Simulation summary

HfZrFe (C2/m); r2SCAN meta-GGA; ΔE_hull 148 meV per atom; energy of cohesion 5.57 eV/atom; DOS at EF 0.73 per eV per atom; unenhanced Sommerfeld coefficient γ 5.19 mJ/(mol K²); D_calc 9.61 g/cc; formation enthalpy with spin-orbit coupling -0.001 eV/atom
monoclinic Ga2S3 (Cc); a learned potential, harmonic, on a structure that the potential relaxed and DFT didn't; upper edge divided by lower edge of the lowest-frequency gap in the phonon spectrum computed with a machine-learning force field (1 without a gap) 1.31; zero-point energy from a machine-learned potential 44.0 meV per atom; S_vib (298 K, MLIP) 138.5 J/(mol K); vs experiment: standard entropy = 142.3 J/(mol K) (298 K)
FeIn2AlO6 (R3); r²SCAN+U; phonon entropy at 50 K 8 J/(mol K); phonon entropy at 100 K 36 J/(mol K); phonon entropy at 200 K 107 J/(mol K); phonon entropy at 298 K 174 J/(mol K); phonon entropy at 600 K 323 J/(mol K); phonon entropy at 1000 K 444 J/(mol K)
TiCo (Pm-3m), +2% biaxial strain in the (110) plane, other dimensions held; PBEsol+DMFT; electronic specific heat coefficient 10.360 mJ/(mol K²)